First-principles data

Compound, Space group, System, Functional, Remark, Result, experiment
HP2-silicon disulfide, "P2_1/c, monoclinic", -, DFT (r2SCAN), -, per-axis rms displacement of Si atoms from equilibrium at 298 K 0.109 Å; per-axis rms displacement of S atoms from equilibrium at 298 K 0.123 Å, -
hexagonal Cr3N, "P-6m2, hexagonal", -, PBEsol+SOC, -, density of states N(E) averaged over approximately EF ± 0.2 eV 1.370 states/eV per atom; maximum site-projected spin moment 0.234 μB; largest single-atom μ_orb (magnitude) 0.005 μB, -
rhombohedral SrNi2TeO6, "R3, rhombohedral", at a temperature of 300 K, r2SCAN+U, -, frequency below which phonons contribute 50% of κL in 100 nm grains 72 cm⁻¹; frequency below which phonons contribute 90% of κL in 100 nm grains 163 cm⁻¹, -
cubic Ba2MgSeO6(311) slab, "Fm-3m, cubic", -, DFT (r2SCAN), -, surface IP 3.52 eV, -
P4N4F8, P21/c, -, r2SCAN+rVV10 shifted to the HSE06 gap, -, static index of refraction (electronic only) 1.53; optical permittivity ε_opt 2.33; refractive index at 589 nm 1.54; static electronic birefringence 0.093; refractive-index anisotropy at 589 nm 0.098; Abbe coefficient 72, "refractive index = 1.379 (monoclinic, single crystal, least principal value)"
Co4Ni, I4/m, "(110) surface, ending in half a plane of Ni over Co", DFT (r2SCAN), -, out-of-plane displacement of outer nickel atoms (positive away from the slab centre) -0.14 Å, -
tetragonal MgZnTe2, "I-42d, tetragonal", missing Zn atom (v_{Zn}), r2SCAN+rVV10 with HSE06 band edges, further charges may be stable, double acceptor level (−/2−) above Ev 1.14 eV; double acceptor level (−/2−) below Ec 1.65 eV, -
A15 Mo3Ir, -, "Pt atom occupying an Ir lattice site (Pt_{Ir}), site fraction 1/8", DFT (r2SCAN), -, density of states N(E) averaged over approximately EF ± 0.4 eV 1.047 states/eV per atom, -
monoclinic TlRhF4, "C2/c, monoclinic", -, DFT (r2SCAN), -, band gap pressure coefficient 26.5 meV/GPa; calculated V(dE_g/dV) -1.29 eV; calculated volume deformation potential of the minimum direct band gap -2.33 eV; hydrostatic bulk modulus 48.9 GPa, -
cubic ZrTiMoCu, "F-43m, cubic", -, DFT (r2SCAN), -, N_4d(EF) of Zr in states/(eV·Zr atom) 0.76; N_3d(EF) of Ti in states/(eV·Ti atom) 0.96; N_4d(EF) of Mo in states/(eV·Mo atom) 0.52; N_3d(EF) of Cu in states/(eV·Cu atom) 0.17, -
NaCaYH6, P-6, -, DFT (r2SCAN), -, Ca quadrupolar coupling constant CQ (absolute value) 0.076 MHz; highest nuclear quadrupole resonance frequency of calcium 0.016 MHz; zz component of the Y electric-field-gradient tensor in its principal axis system -6.26 ×10²¹ V/m²; (Vxx − Vyy)/Vzz at the Y site 0.00, -
tetragonal HfCuGe2, "P4/nmm, tetragonal", -, DFT (r2SCAN), -, pressure shift rate of the highest-frequency vibrational mode 3.3 cm-1/GPa; mode Grüneisen parameter γ of the highest optical phonon 1.79; lowest Grüneisen parameter among modes from 50 cm-1 upward 1.24; modulus of volume elasticity 131 GPa, -